First-principles data

r2SCAN, quasi-harmonic to first order, at constant pressure, with the electrons' part, if any gives the magnesium beryllium oxide MgBeO₂ (I4̄2d) a r2SCAN isobaric heat capacity at 300 K of 63.6 J/(mol K).